Computed values

- Ba5In2Al2IrO13Cl [P63/mmc]: DFT (r2SCAN) crystal density 6.19 g/cm^3
- Cu3Sr2O5 [Cmmm, No. 65]: the RPA on the spins' coupling (on r2SCAN+U's orbitals) RPA energy difference ΔE = E(AFM) − E(FM) -193 meV per magnetic atom